{"formula": "monoclinic HfMg2O10Ti3", "sg": "Cm", "xc": "r2SCAN-L", "remark": "doubtful: it includes the strain energy of another functional's geometry", "ΔE_mix vs. Cmcm MgTi2O5 and Cmcm MgHf2O5 [meV atom⁻¹]": 12.32}